Formula & Symmetry & Theory & Result \\
\hline
YPtGe2 & Immm & r2SCAN & atomic volume 19.3 Å³/atom \\
C$_{20}$H$_{20}$AgF$_{6}$N$_{4}$P & I$\bar{4}$ & r2SCAN+rVV10 & convex hull distance ΔE$_{hull}$ 207 meV atom⁻¹; cohesive energy 4.87 eV per atom; density ρ 1.80 g cm⁻³ \\